Simulation summary

r2SCAN+rVV10 predicts that SnTe (space group R3m) has a magnetic moment of 0.00 μB/formula unit.
r2SCAN+rVV10 predicts that Al5Sb3Te3 (space group Cm) has a net moment per formula unit of 0.00 μB.
DFT-LDA gives L12 Mn3Ge (space group Pm-3m) (remark: other calculations of this phase find no net moment) a total spin moment per formula unit of 4.76 μB.
r2SCAN+rVV10 gives Fr2CsYBr6 (space group Fm-3m) a total spin moment of 0.00 μB per formula unit.
HSE06 hybrid DFT predicts that HfMnAuRh (space group F-43m) (remark: another spin order may be lower) has a total spin moment of 4.95 μB per formula unit.
DFT (PBEsol) predicts that Ca2IrRhO6 (space group C2/m) has a total magnetic moment of 0.10 μB per formula unit.
r2SCAN meta-GGA predicts that ThAu2 (space group P6/mmm) has a total spin moment of 0.00 μB/formula unit.
r2SCAN meta-GGA predicts that TaZnAl2 (space group I4/mmm) has a magnetic moment of 0.00 μB per formula unit.
r2SCAN meta-GGA gives Sr7CaRu8F48 (space group P-1) (remark: the magnetic order is undecided) a net magnetic moment of 0.00 μB per formula unit.
r2SCAN meta-GGA gives Sc3ZrC3N (space group Pm-3m) a total magnetic moment of 0.00 μB/formula unit.
r2SCAN meta-GGA predicts that Sr2NiPt4Si3 (space group P-4m2) has a total magnetic moment per formula unit of 0.00 μB.
r2SCAN meta-GGA predicts that Zr2FeN (space group P63/mmc) has a total magnetic moment of 1.23 μB/formula unit.
r2SCAN meta-GGA predicts that RuP2O7 (space group P-1) has a total spin moment of 0.00 μB per formula unit.
r2SCAN+U gives NaBaPuCl6 (space group P-31c) a magnetic moment per formula unit of 5.00 μB.
r2SCAN meta-GGA gives LaScSi (space group P4/nmm) a magnetic moment per formula unit of 1.65 μB.
HSE06 hybrid DFT gives TlHgI (space group P4/nmm) a magnetic moment of 0.00 μB per formula unit.
DFT (PBE) predicts that gamma-Ag2WO4 (space group Fd-3m) has a net magnetic moment of 0.00 μB per formula unit.
r2SCAN meta-GGA predicts that LiTa2N3 (space group P6_3/mcm) has a net magnetic moment of 0.00 μB/formula unit.
r2SCAN meta-GGA gives beta-niobium subnitride a net magnetic moment of 0.00 μB per formula unit.
r2SCAN meta-GGA predicts that L10 NiFe (space group P4/mmm) has a total spin moment per formula unit of 3.53 μB.
r2SCAN+U+rVV10 predicts that Cs2MnI4 (space group Pnma) has a total spin moment per formula unit of 0.00 μB.
r2SCAN meta-GGA predicts that LaHf4Zn8 (space group P4/mmm) has a net magnetic moment of 0.00 μB/formula unit.
r2SCAN meta-GGA predicts that Ca2Pd3 (space group Immm) has a magnetic moment of 0.00 μB/formula unit.
r2SCAN meta-GGA predicts that RbTaWO6 (space group Ima2) has a total magnetic moment per formula unit of 0.00 μB.
r2SCAN meta-GGA predicts that LiIrO3 (space group Pmma) has a magnetic moment of 0.00 μB per formula unit.
r2SCAN meta-GGA gives CuMnV2O6 (space group R3) (remark: another spin order may be lower) a magnetic moment of 6.0 μB/formula unit.
HSE06 hybrid DFT predicts that CuHg2GaTe4 (space group I-42m) has a magnetic moment per formula unit of 0.00 μB.
r2SCAN+rVV10 predicts that CuSiSe (space group P-3m1) has a magnetic moment of 0.00 μB per formula unit.
DFT (PBE) gives Y2SeS (space group R-3m) a net magnetic moment of 0.00 μB per formula unit.
r2SCAN meta-GGA gives BaCaNH (space group P4/nmm) a magnetic moment per formula unit of 0.00 μB.
r2SCAN meta-GGA gives Ca2CuNiN2 (space group P4_2/mnm) a net magnetic moment per f.u. of 1.00 μB.
DFT (PBEsol) predicts that Ti8CoPd3 (space group P4/mmm) has a magnetic moment per formula unit of 0.00 μB.